TiTa5Ir2 (P-4m2)
functional: r²SCAN
rms Fermi velocity √⟨v_F²⟩: 0.42 ×10⁶ m/s
electron–phonon coupling-weighted log-average phonon energy ħω_log: 18 meV
Allen–Dynes root-mean-square phonon frequency ω_2: 20 meV
EPC constant λ × second moment of the phonon energy ⟨ω²⟩: 150 meV²
median phonon energy weighted by α²F(ω)/ω: 17 meV
maximum phonon energy: 43 meV

BiMg2VO6 (Pnma)
functional: r2SCAN shifted to the HSE06 gap + spin-orbit coupling
direct absorption onset at α = 1 μm⁻¹: 4.52 eV
calculated absorption edge offset above E_g: 0.11 eV
direct absorption onset at α = 10 μm⁻¹: 4.81 eV
direct absorption coefficient at 589 nm: 0.00 per μm
ideal solar conversion efficiency of a 0.5 micron thick PV cell without phonon-assisted absorption: 0.0 %

Ba2SiS4 (Pnma), electrons in the conduction band
functional: HSE06 + spin-orbit coupling
Seebeck coefficient at 600 K and a carrier concentration of 1e+18 cm⁻³: -622 uV/K
Seebeck coefficient at 600 K and a carrier concentration of 1e+19 cm⁻³: -424 uV/K
Seebeck coefficient at 600 K and a carrier concentration of 1e+20 cm⁻³: -230 uV/K
Seebeck coefficient at 600 K and a carrier concentration of 1e+21 cm⁻³: -71 uV/K

Mg4ZnS2Se3 (Imm2)
functional: PBE0
calculated direct gap E_g,dir: 4.265 eV

Ti4WCo3 (P4/mmm)
functional: PET-OMat-S (machine-learned potential)
elastic stiffness coefficient c44: 59.56 GPa
Hill-averaged Poisson ratio: 0.346
longitudinal sound velocity v_l (polycrystalline): 5.370 km/s
transverse sound velocity v_t of the polycrystalline aggregate: 2.605 km/s
Debye temperature (elastic): 362.1 K

Ti5Zn6In (Immm)
functional: r²SCAN
average Bader volume of Ti: 12.3 Å^3
average Bader volume of Zn: 18.0 Å^3
average Bader volume of In: 20.3 Å^3

La2ZnSnS5 (Cmc2_1), electrons in the conduction band
functional: r2SCAN + spin-orbit coupling
remark: The undoped crystal's own electrons and holes change the coefficient by 10 μV/K or more up to 10¹⁹ per cm³ at 900 K, and the second set's often at heavier doping and lower temperature too. Those values hang on the gap, and on giving electrons and holes the same relaxation time. r2SCAN usually makes a gap too narrow. HSE06 gives these bands a gap of 1.09 eV
Seebeck coefficient at 300 K and a carrier concentration of 1e+18 cm⁻³: -516 uV/K
Seebeck coefficient at 300 K and a carrier concentration of 1e+19 cm⁻³: -319 uV/K
Seebeck coefficient at 300 K and a carrier concentration of 1e+20 cm⁻³: -138 uV/K
Seebeck coefficient at 300 K and a carrier concentration of 1e+21 cm⁻³: -24 uV/K

RaV4O10 (P-1)
functional: r2SCAN+U
calculated minimum direct band gap: 1.23 eV
calculated band-gap energy (incl. SOC): 1.19 eV

W3Se2Te4 (P-6m2)
functional: N12-SX
calculated bandgap: 0.68 eV

NpPt3 (P6_3/mmc)
functional: r²SCAN
magnitude of the Np spin magnetic moment with spin-orbit coupling: 2.83 Bohr magnetons
net μ_spin (SOC): 0.07 μB per formula unit

ReP2O7 (P-1)
functional: r2SCAN shifted to the HSE06 gap
RI (long-wavelength limit): 1.74
ion-clamped dielectric constant: 3.01
refractive index at 589 nm: 1.77
Δn (long-wavelength limit): 0.052
birefringence Δn at 589 nm: 0.060
constringence: 29

Rb2CuTaSe4 (Fddd), antisite Ta on the Cu sublattice
functional: r2SCAN+rVV10 with HSE06 band edges
remark: further charges may be stable
no. of unpaired electrons for defect charge +1: 1
no. of unpaired electrons for defect charge 0: 0.00
no. of unpaired electrons for defect charge -1: 1

Ba2LaNbO6 (C2/m)
functional: r2SCAN shifted to the HSE06 gap
refractive index at 589 nm for light polarized along b: 2.10
principal refractive index at 589 nm (18° from a): 2.11
n (λ = 589 nm, E at 17° to c): 2.12

Na3Sr3AsSb2 (P-62m), at a pressure of 3 GPa
functional: PBEsol
calculated direct gap E_g,dir: 1.040 eV

half-Heusler MgAuSn (F-43m)
functional: r²SCAN
remark: without LO-TO splitting
highest phonon wavenumber at q = 0 (without LO–TO splitting): 208 1/cm

AcPtPuO6 (P-31c)
functional: r²SCAN
volume per atom: 15.5 Å³ per atom